Calculations on CaTaB4 (space group P6/mmm) with r2SCAN meta-GGA yield a calculated VBM–CBM gap of 0.0 eV.

Calculations on a Nb atom occupying a Si site in amorphous N57.14Si42.86 (mean over sites) with HSE06 hybrid DFT (remark: this method missed its lab check in oxides; a learned potential made the glass) yield a vertical trap level above the valence band edge for q = -1 → 0 of 1.50 eV and an unrelaxed charge transition level, energy below E_CBM, -1 → 0 in the -1 geometry of 2.72 eV.

Calculations on a (0001) slab of hexagonal Y5Pt3 (space group P63/mcm) (terminated by half a plane of Y, with Y3Pt3 beneath) with r2SCAN meta-GGA yield a mean in-plane tensile surface stress of 1.1 N/m.

Calculations on δ′-SrSiO3 (space group P21/c) with r2SCAN meta-GGA yield a dimensionless Fröhlich coupling strength for electrons of 2.72, a polaronic binding energy of a conduction electron of 149 meV, an electron polaron effective mass of 0.76 m0 and a mean polar LO phonon energy of 53 meV.